DFT results

Within r²SCAN+U, Mn$_{5}$Sr$_{6}$O$_{15}$ in R32 is found to have a volume of the conventional unit cell (hexagonal axes) of 1004 Å³ and a number of formula units Z of 3. Within PBEsol, PdAuNiSn2 in P3m1 is found to have a conventional cell volume of 90.22 Å³, a number of atoms in the cell of 5 and a volume per atom of 18.04 Å³.